First-principles data

[r²SCAN] Ti2MoIn [P4/mmm]: resistivity times mean free path along worst axis = 14.8 ×10⁻¹⁶ Ω m²
[r²SCAN] CaCu2Sb2 [P4/nmm]: resistivity times mean free path along worst axis = 81.9 ×10⁻¹⁶ Ω m²